Calculated properties

At the r2SCAN meta-GGA level, GaAlN2 in P3m1 shows a coefficient of thermal expansion (CTE) in the a direction at 300 K of 3.5 ×10⁻⁶ K⁻¹, a linear thermal expansion coefficient αb at 300 K of 3.5 ×10⁻⁶ K⁻¹ and a linear thermal expansion coefficient along the c axis at 300 K of 3.2 ×10⁻⁶ K⁻¹.
At the r2SCAN meta-GGA level, Cr6 Ge6 Sc1 in No. 38 shows a coefficient of thermal expansion (CTE) in the a direction at 300 K of 8.8 ×10⁻⁶ K⁻¹, a linear thermal expansion coefficient αb at 300 K of 23.0 ×10⁻⁶ K⁻¹ and a linear thermal expansion coefficient along the c axis at 300 K of 22.0 ×10⁻⁶ K⁻¹.